NiAs-type IrSn, +1.5% biaxial strain in the (11-20) plane; DFT (r2SCAN); lowest q = 0 optical phonon frequency ν_opt (minus sign if imaginary): 98.23 cm-1
Zr2Ge (P4/nmm); DFT-PBEsol; lowest q = 0 optical phonon frequency ν_opt (minus sign if imaginary): 107.4 cm-1; ρ_ph(300 K) in the ab plane: 30.18 uOhm cm; phonon-induced electrical resistivity in the c direction at 300 K: 36.86 uOhm cm; electron-phonon coupling constant λ: 0.413; mean free path of electrons at 300 K: 5.522 nm
orthorhombic In1 N3 Sc2 (No. 71), at 10 GPa; DFT-PBEsol; lowest q = 0 optical phonon frequency ν_opt (minus sign if imaginary): 149.3 cm-1; mean phonon thermal conductivity κ_ph at a temperature of 300 K: 20.46 W/m-K; κ_l,avg (300 K, no isotope scattering): 20.49 W/m-K
tetragonal Ga2 Pd3 (No. 139); PET-OMat-S (machine-learned potential); lowest q = 0 optical phonon frequency ν_opt (minus sign if imaginary): 64.42 cm-1
rhombohedral F6 Hf1 Mg1 (No. 148); DFT (LDA); lowest q = 0 optical phonon frequency ν_opt (minus sign if imaginary): -52.49 cm-1
triclinic K2 Se3 Sn1 (No. 2), -1.5% biaxial strain in the (001) plane, other dimensions held; DFT (r2SCAN); lowest q = 0 optical phonon frequency ν_opt (minus sign if imaginary): 36.45 cm-1; ⟨ε_∞⟩: 4.267; isotropically averaged refractive index n(λ → ∞): 2.066
SnCl3 (C2/m), at 6 GPa; rVV10 (remark: doubtful: the cells may differ in a second way, such as a distortion that only some of them made, so their differences needn't come from the stated change); lowest q = 0 optical phonon frequency ν_opt (minus sign if imaginary): -28.93 cm-1
tetragonal Ag1 Au5 Pt2 (No. 139); PET-OMAD-S (machine-learned potential); lowest q = 0 optical phonon frequency ν_opt (minus sign if imaginary): 67.02 cm-1
hexagonal Al3 Ir1 Ni2 Y3 (No. 189); PET-OMat-S (machine-learned potential); lowest q = 0 optical phonon frequency ν_opt (minus sign if imaginary): 92.45 cm-1
rhombohedral At1 Ba2 K1 O6 (No. 148); DFT (r2SCAN); lowest q = 0 optical phonon frequency ν_opt (minus sign if imaginary): 48.44 cm-1; ⟨ε_∞⟩: 3.510; isotropically averaged refractive index n(λ → ∞): 1.873; birefringence (n_e − n_o): -0.003
rhombohedral Al1 N7 Sc5 Y1 (No. 160), -3% uniaxial strain along [1-100]; DFT-PBEsol; lowest q = 0 optical phonon frequency ν_opt (minus sign if imaginary): 86.09 cm-1
rhombohedral Ge2 Ni1 Pt1 Si2 (No. 166); hybrid DFT (HSE06); lowest q = 0 optical phonon frequency ν_opt (minus sign if imaginary): 55.96 cm-1
monoclinic Cu2 Ni1 O4 Pb1 (No. 10), on the lattice of Cu2NiSnO4; DFT-PBEsol; lowest q = 0 optical phonon frequency ν_opt (minus sign if imaginary): 39.18 cm-1
Cu2Al2Te3S (C2), on the lattice of Cu2Ga2Te3S; DFT-PBEsol; lowest q = 0 optical phonon frequency ν_opt (minus sign if imaginary): 60.96 cm-1
rhombohedral Al6 As1 B1 P6 (No. 160); hybrid DFT (HSE06); lowest q = 0 optical phonon frequency ν_opt (minus sign if imaginary): 53.70 cm-1
tetragonal Ag1 Hf2 Pd1 (No. 123); rev-vdW-DF2; lowest q = 0 optical phonon frequency ν_opt (minus sign if imaginary): 61.68 cm-1
trigonal Ni2 Sn3 (No. 164), on the lattice of Ni2In3; DFT-PBEsol; lowest q = 0 optical phonon frequency ν_opt (minus sign if imaginary): 68.90 cm-1; ρ_ph(300 K) in the ab plane: 33.57 uOhm cm; phonon-induced electrical resistivity in the c direction at 300 K: 27.53 uOhm cm; electron-phonon coupling constant λ: 0.764; mean free path of electrons at 300 K: 3.684 nm
Pt2GeO6 (C2/m); r2SCAN+rVV10; lowest q = 0 optical phonon frequency ν_opt (minus sign if imaginary): 110.0 cm-1
rhombohedral Ge3 Si5 (No. 160), +1.6% uniaxial strain along [0001]; GFN1-xTB (tight binding); lowest q = 0 optical phonon frequency ν_opt (minus sign if imaginary): 52.65 cm-1
orthorhombic As1 Nb4 P3 (No. 25), -3% biaxial strain in the (001) plane; hybrid DFT (HSE06); lowest q = 0 optical phonon frequency ν_opt (minus sign if imaginary): 83.46 cm-1
tetragonal Au1 Nb2 Pt1 (No. 139); hybrid DFT (HSE06); lowest q = 0 optical phonon frequency ν_opt (minus sign if imaginary): 49.86 cm-1
monoclinic Br1 I1 P2 Pb4 (No. 10), on the lattice of Ba4P2IBr; PBEsol+SOC; lowest q = 0 optical phonon frequency ν_opt (minus sign if imaginary): -65.18 cm-1
RbK2InCl4 (P2/m); hybrid DFT (HSE06); lowest q = 0 optical phonon frequency ν_opt (minus sign if imaginary): 25.10 cm-1
hexagonal C1 Hf2 Si1 (No. 194), on the lattice of Hf2SiN; BEEF-vdW; lowest q = 0 optical phonon frequency ν_opt (minus sign if imaginary): 68.37 cm-1
Cd6S3Se2Te (P-4m2); Stillinger-Weber (force field); lowest q = 0 optical phonon frequency ν_opt (minus sign if imaginary): 46.47 cm-1
orthorhombic Cu1 O2 P1 Pt1 (No. 36); MACE-MPA-0 (machine-learned potential); lowest q = 0 optical phonon frequency ν_opt (minus sign if imaginary): 59.78 cm-1
MnPtCu2 (I4/mmm), +4.5% uniaxial strain along [110], other dimensions held; DFT-PBEsol; lowest q = 0 optical phonon frequency ν_opt (minus sign if imaginary): 141.2 cm-1
orthorhombic O8 Si3 Ti1 (No. 47); DFT-PBEsol; lowest q = 0 optical phonon frequency ν_opt (minus sign if imaginary): 133.0 cm-1; mean phonon thermal conductivity κ_ph at a temperature of 300 K: 27.33 W/m-K; κ_l,avg (300 K, no isotope scattering): 27.58 W/m-K
rhombohedral Al3 B2 N3 P2 (No. 160); SevenNet-0 (machine-learned potential); lowest q = 0 optical phonon frequency ν_opt (minus sign if imaginary): 80.02 cm-1
tetragonal As1 Ti1 Zr1 (No. 139), at 10 GPa; hybrid DFT (HSE06); lowest q = 0 optical phonon frequency ν_opt (minus sign if imaginary): 128.5 cm-1
Li2TlGaTe4 (I-4); PET-OMat-S (machine-learned potential); lowest q = 0 optical phonon frequency ν_opt (minus sign if imaginary): 40.73 cm-1
tetragonal Ni4 W1 (No. 87), -2.4% uniaxial strain along [110]; MEAM (force field); lowest q = 0 optical phonon frequency ν_opt (minus sign if imaginary): 192.9 cm-1